{"formula": "CaHfO3", "sg": "R-3c, no. 167", "case": "n-type conduction", "xc": "HSE06 + spin-orbit coupling", "maximum S²σ/τ at 300 K for abs(S) ≥ 100 μV/K [×10¹⁰ W/(m K² s)]": 3.1, "maximum S²σ/τ at 600 K for abs(S) ≥ 100 μV/K [×10¹⁰ W/(m K² s)]": 14}